According to r2SCAN with the coupling to phonons, tetragonal Mo7Ti [P4/mmm] has a Sommerfeld coefficient γ in r2SCAN of 11.60 mJ/(mol K²).